DFT results

According to r2SCAN meta-GGA, HfZr₂Ni₄Sb₄ (space group I-42m, #121) (at 300 kelvin) has a lattice thermal conductivity κL of 7.8 W/(m·K), an isotopically pure lattice thermal conductivity of 8.0 W/(m·K), a lattice thermal conductivity of a polycrystal with 100 nm grains of 4.5 W/(m·K), a phonon thermal diffusivity Dph of 4.0 mm²/s, a ρc_v of 1.95 MJ/(m³ K) and a heat-capacity-weighted relative anharmonic linewidth (% of phonon frequency) of 0.65.

According to HSE06 hybrid DFT, the (10-11) surface of MgMoN2 (space group P63/mmc) (ending in Mo over N, from the bulk band edges) has a surface EA of 2.59 eV.

At the r2SCAN meta-GGA level, SrCaZnP₂ (space group Cmc2₁, #36) shows a maximum polar LO phonon wavenumber of 349 cm^-1.

At the r2SCAN meta-GGA level, Ba2C (space group P4/mmm) shows an EFG tensor eigenvalue Vzz for C of -6.37 ×10²¹ V/m² and an EFG asymmetry parameter η at the C site of 0.00.